* monoclinic NaYbB4H16 (C2/c): DFT (r2SCAN) DOS effective mass md* of the conduction band 22 mₑ, NC (300 K) 2.7e+21 per cm³, energy of the next same-spin conduction band above the lowest conduction band 0.00 eV, effective mass of a hole (m*h) 16 mₑ, hole density-of-states effective mass 8.5 mₑ, Nv at 300 K 6.3e+20 per cm³
* trigonal CuLuS2 (P3m1), at 600 K: DFT (r2SCAN) 50% thermal conductivity accumulation frequency 36 1/cm, 90% thermal conductivity accumulation frequency 73 1/cm
* triclinic CoCeCl6 (P-1): hybrid DFT (HSE06) computed Eg^dir 2.59 eV
* orthorhombic NaSrBa2 (Cmmm): hybrid DFT (HSE06) computed bandgap 0.00 eV
* orthorhombic ScGe (Pnma): DFT (r2SCAN) (remark: metallic, and in good metals electrons carry most of the heat) electronic part of the thermal conductivity at 300 K derived from the electrical resistivity via the W–F law 34 W/(m·K), K/μ 1.42, P-wave velocity VP 6.08 km s⁻¹, vt 3.67 km s⁻¹, mean sound velocity vm 4.05 km s⁻¹, ΘD 452 K, κL,min 1.0 W/(m·K)
* trigonal Al2Nb3TiC2 (P3m1): DFT (r2SCAN) Ti 3d partial density of states at the Fermi level per eV per Ti atom 0.82, Nb 4d partial density of states at the Fermi level per eV per Nb atom 0.56, Al 3p partial density of states at the Fermi level per eV per Al atom 0.15, C 2p partial density of states at the Fermi level per eV per C atom 0.068
* wurtzite ZnS, on the r2SCAN structure: CAM-B3LYP computed Eg^dir 6.15 eV [expt.: band gap = 3.91 eV (2H, 2 K, gap at Gamma)]
* zircon-type CeSiO4: r²SCAN0 computed bandgap 4.42 eV
* orthorhombic Sn2Zn3O7 (Cmc21): DFT (r2SCAN) powder SHG coefficient 1.19 pm/V, largest second-harmonic generation d coefficient for all-parallel polarisations 2.06 pm/V, Miller's rule coefficient Δ 0.030 pm/V
* triclinic Ga29Mn6 (P-1): DFT (r2SCAN) first-neighbor distance r(Ga–Ga) 2.38 angstrom, Mn–Ga nearest-neighbor distance 2.38 angstrom
* orthorhombic Tl3HCl4 (Pmn21): r²SCAN+rVV10 volume per atom 27.0 Å³/atom
* EuAl2Se4 (Cccm): r²SCAN+rVV10 highest phonon frequency ω_max 445 1/cm, DOS-weighted average phonon frequency ωav 182 1/cm, first-moment Debye temperature 350 K, maximum phonon gap 80 1/cm, vibrational energy at 0 K 33.9 meV atom⁻¹, specific heat at constant volume at 298 K 0.307 J/g·K